[r2SCAN + SOC] BiCuO2 [C2/m] (remark: The undoped crystal's own electrons and holes change the coefficient by 10 μV/K or more up to 10¹⁹ per cm³ at 900 K, and the second set's often at heavier doping and lower temperature too. Those values, of which some even have their sign reversed, hang on the gap, and on giving electrons and holes the same relaxation time. r2SCAN usually makes a gap too narrow. HSE06 gives these bands a gap of 1.86 eV): undoped Seebeck coefficient along the best-conducting direction at 600 K = -634 μV K⁻¹, undoped Seebeck coefficient along the best-conducting direction at 900 K = -443 μV K⁻¹, intrinsic Seebeck coefficient along the second most conductive axis at 600 K = -744 μV K⁻¹, intrinsic Seebeck coefficient along the second most conductive axis at 900 K = -508 μV K⁻¹, thermopower S at 600 K (undoped, direction of third-highest electrical conductivity) = -546 μV K⁻¹, thermopower S at 900 K (undoped, direction of third-highest electrical conductivity) = -394 μV K⁻¹
[r2SCAN + SOC] L21 Ru₂VGa (remark: The undoped crystal's own electrons and holes change the coefficient by 10 μV/K or more up to 10²¹ per cm³ at 300 K, up to 10²¹ at 600 K and up to 10²¹ at 900 K, and the second set's often at heavier doping and lower temperature too. Those values hang on the overlap, and on giving electrons and holes the same relaxation time. HSE06 gives these bands no gap): intrinsic thermopower at 300 K = 1 μV K⁻¹, intrinsic thermopower at 600 K = 2 μV K⁻¹, intrinsic thermopower at 900 K = 5 μV K⁻¹
[r2SCAN + SOC] Zr₂Ni₂GaBi [I4̄2d] (remark: The undoped crystal's own electrons and holes change the coefficient by 10 μV/K or more up to 10¹⁹ per cm³ at 600 K and up to 10²⁰ at 900 K, and the second set's often at heavier doping and lower temperature too. Those values, of which some even have their sign reversed, hang on the gap, and on giving electrons and holes the same relaxation time. HSE06 gives these bands a gap of 0.60 eV): Seebeck coefficient Sa of the undoped material at 300 K = -400 μV K⁻¹, Seebeck coefficient Sa of the undoped material at 600 K = -220 μV K⁻¹, Seebeck coefficient Sa of the undoped material at 900 K = -204 μV K⁻¹, intrinsic Seebeck coefficient along the c axis at 300 K = -137 μV K⁻¹, intrinsic Seebeck coefficient along the c axis at 600 K = -186 μV K⁻¹, intrinsic Seebeck coefficient along the c axis at 900 K = -196 μV K⁻¹
[r2SCAN + SOC] CaCd2As2 [P-3m1] (remark: The undoped crystal's own electrons and holes change the coefficient by 10 μV/K or more up to 10¹⁸ per cm³ at 900 K, and the second set's often at heavier doping and lower temperature too. Those values hang on the gap, and on giving electrons and holes the same relaxation time. r2SCAN usually makes a gap too narrow. HSE06 gives these bands a gap of 0.87 eV): Seebeck coefficient Sa of the undoped material at 600 K = -464 μV K⁻¹, Seebeck coefficient Sa of the undoped material at 900 K = -337 μV K⁻¹, intrinsic Seebeck coefficient along the c axis at 600 K = -29 μV K⁻¹, intrinsic Seebeck coefficient along the c axis at 900 K = 136 μV K⁻¹
[HSE06 + SOC] Mg₂ZnP₂ [P3m1]: Seebeck coefficient Sa of the undoped material at 900 K = -678 μV K⁻¹, intrinsic Seebeck coefficient along the c axis at 900 K = -69 μV K⁻¹
[HSE06 + SOC] Sb₂AsS₂ [C2/m]: thermopower S at 300 K (undoped, direction of third-highest electrical conductivity) = 146 μV K⁻¹, thermopower S at 600 K (undoped, direction of third-highest electrical conductivity) = 102 μV K⁻¹, thermopower S at 900 K (undoped, direction of third-highest electrical conductivity) = 92 μV K⁻¹
[HSE06 + SOC] ZrCuSiAs-type LaZnAsO [P4/nmm]: intrinsic thermopower at 600 K = -402 μV K⁻¹, intrinsic thermopower at 900 K = -250 μV K⁻¹
[HSE06 + SOC] Zr₂TiNi₂Pd₂As₄ [Pm]: undoped Seebeck coefficient along the best-conducting direction at 300 K = 8 μV K⁻¹, undoped Seebeck coefficient along the best-conducting direction at 600 K = 23 μV K⁻¹, undoped Seebeck coefficient along the best-conducting direction at 900 K = 33 μV K⁻¹, intrinsic Seebeck coefficient along the second most conductive axis at 300 K = -5 μV K⁻¹, intrinsic Seebeck coefficient along the second most conductive axis at 600 K = -22 μV K⁻¹, intrinsic Seebeck coefficient along the second most conductive axis at 900 K = -40 μV K⁻¹